DFT results

SnP2N4 in Cmm2 by r2SCAN meta-GGA => square root of the a-axis mean-square displacement of N at 298 K 0.073 Å, rms displacement of N along the b axis at 298 K 0.072 Å, rms thermal displacement of N atoms parallel to c at 298 K 0.074 Å
BaCuSi2P3 in P21/m by r2SCAN meta-GGA => square root of the a-axis mean-square displacement of Si at 298 K 0.089 Å, rms displacement of Si along the b axis at 298 K 0.087 Å, rms thermal displacement of Si atoms parallel to c at 298 K 0.101 Å, square root of the a-axis mean-square displacement of P at 298 K 0.103 Å, rms displacement of P along the b axis at 298 K 0.091 Å, rms thermal displacement of P atoms parallel to c at 298 K 0.102 Å
Ag2HgI4 in I-4 by r2SCAN+rVV10 => rms thermal displacement of Ag atoms parallel to c at 298 K 0.245 Å, rms thermal displacement of Ag atoms normal to the c axis at 298 K 0.236 Å, rms thermal displacement of Hg atoms parallel to c at 298 K 0.204 Å, rms thermal displacement of Hg atoms normal to the c axis at 298 K 0.214 Å, rms thermal displacement of I atoms parallel to c at 298 K 0.185 Å, rms thermal displacement of I atoms normal to the c axis at 298 K 0.191 Å
Ba2Fe2O5 in Imma by r2SCAN+U => square root of the a-axis mean-square displacement of Ba at 298 K 0.084 Å, rms displacement of Ba along the b axis at 298 K 0.074 Å, rms thermal displacement of Ba atoms parallel to c at 298 K 0.081 Å, square root of the a-axis mean-square displacement of Fe at 298 K 0.068 Å, rms displacement of Fe along the b axis at 298 K 0.088 Å, rms thermal displacement of Fe atoms parallel to c at 298 K 0.072 Å